First-principles data

Within r²SCAN, orthorhombic FeSeS (Pmn2_1) is found to have an E above hull of 33 meV atom⁻¹, an atomisation energy per atom of 3.77 eV per atom and a D_calc of 6.18 g/cm³.
Within r²SCAN, Zn2TiON2 (Cmc21) is found to have an E above hull of 18 meV atom⁻¹, an atomisation energy per atom of 4.58 eV per atom and a D_calc of 5.09 g/cm³.
In the lab, Ag3PO4 (cubic, P-43n) shows a density of 6.37 g/cm³ (298 K). Within r²SCAN, tetragonal Ag3PO4 (I-42m) is found to have an E above hull of 35 meV atom⁻¹, an atomisation energy per atom of 4.12 eV per atom and a D_calc of 6.07 g/cm³.
Within r2SCAN+rVV10, Tl2LaCeSe4 (P2/m) is found to have an E above hull of 0.0 meV atom⁻¹, an atomisation energy per atom of 4.62 eV per atom and a D_calc of 6.65 g/cm³.
C12H20N12Na2NiO18 (P-1) was studied in r2SCAN+rVV10, where its E above hull equals 21 meV atom⁻¹, its atomisation energy per atom equals 4.80 eV per atom and its D_calc equals 2.07 g/cm³.
orthorhombic AuY2KTe4 (Cmcm) was studied in r2SCAN+rVV10, where its E above hull equals 43 meV atom⁻¹, its atomisation energy per atom equals 4.26 eV per atom, its D_calc equals 6.08 g/cm³ and its formation enthalpy with spin-orbit coupling equals -1.318 eV per atom.
Ag3(NO3)2(N3) (Cmc21) was studied in r²SCAN, where its E above hull equals 168 meV atom⁻¹, its atomisation energy per atom equals 3.59 eV per atom and its D_calc equals 4.53 g/cm³.
triclinic C8H12FN7O3 (P-1) was studied in r2SCAN+rVV10, where its E above hull equals 121 meV atom⁻¹, its atomisation energy per atom equals 4.72 eV per atom and its D_calc equals 1.70 g/cm³.
Within r2SCAN+U, MgMn5Ti(PO4)6 (P1) is found to have an E above hull of 43 meV atom⁻¹ and a D_calc of 3.33 g/cm³.
Within r²SCAN, Li2PaUN4 (I-4m2) is found to have an E above hull of 0.0 meV atom⁻¹, an atomisation energy per atom of 5.79 eV per atom, a D_calc of 8.21 g/cm³ and a formation enthalpy with spin-orbit coupling of -1.547 eV per atom.
When SnF4 (I4/mmm) is measured, the cohesive energy is 3.69 eV per atom (heats of formation), the density is 4.975 g/cm³ and the formation enthalpy is -1188 kJ/mol (298.15 K). monoclinic SnF4 (P2_1/c) was studied in r2SCAN+rVV10, where its E above hull equals 30 meV atom⁻¹, its atomisation energy per atom equals 4.05 eV per atom, its D_calc equals 4.83 g/cm³ and its formation enthalpy with spin-orbit coupling equals -2.638 eV per atom.
C10H18O6Zn (P21/c) was studied in r2SCAN+rVV10, where its E above hull equals 114 meV atom⁻¹, its atomisation energy per atom equals 4.45 eV per atom and its D_calc equals 1.68 g/cm³.
Within r²SCAN, orthorhombic ZnCsPO4 (Pna2_1) is found to have an E above hull of 0.0 meV atom⁻¹, an atomisation energy per atom of 4.73 eV per atom and a D_calc of 4.14 g/cm³.
monoclinic U2LaRb3Se6 (C2/m) was studied in r2SCAN+rVV10, where its E above hull equals 0.0 meV atom⁻¹, its atomisation energy per atom equals 4.69 eV per atom, its D_calc equals 5.71 g/cm³ and its formation enthalpy with spin-orbit coupling equals -1.756 eV per atom.
Within r²SCAN, hexagonal Ta2Sr4O9 (P6_3/m) is found to have an E above hull of 7 meV atom⁻¹, an atomisation energy per atom of 6.51 eV per atom, a D_calc of 6.04 g/cm³ and a formation enthalpy with spin-orbit coupling of -3.267 eV per atom.
MgHgS2 (Pna21) was studied in r²SCAN, where its E above hull equals 35 meV atom⁻¹, its atomisation energy per atom equals 2.94 eV per atom, its D_calc equals 4.95 g/cm³ and its formation enthalpy with spin-orbit coupling equals -0.931 eV per atom.